formula; symmetry; functional; result
LaZn4Pd; F-43m, no. 216; TM; "cell volume V (Z = 4) 409.7 Å³; volume per atom 17.07 Å³"
Cu2Hg2Sc2TeS5; P1; r2SCAN meta-GGA; "cell volume V (12 atoms) 286.3 Å³; volume per atom 23.86 Å³"
VTaC2; R-3m, no. 166; DFT (PBE); cell volume V (hexagonal axes, Z = 3) 122.3 Å³
TaSiCSn; P3m1; rev-vdW-DF2; cell volume V (8 atoms) 134.5 Å³
Ni2O3; R-3c, no. 167; SevenNet-l3i5 (machine-learned potential); "cell volume V (hexagonal axes) 285.1 Å³; number of atoms in the cell 30; volume per atom 9.504 Å³"
TiSiC2; P3m1, no. 156; DFT (PBE); cell volume V (Z = 2) 94.52 Å³
Zr3Ni4Bi2Sb2; I-42m, no. 121; SevenNet-0 (machine-learned potential); "cell volume V 467.1 Å³; number of atoms in the cell 22; volume per atom 21.23 Å³"
Sr2RuPt3Si4; P-4m2, no. 115; HSE06 hybrid DFT; "cell volume V 179.2 Å³; number of atoms in the cell 10; volume per atom 17.92 Å³"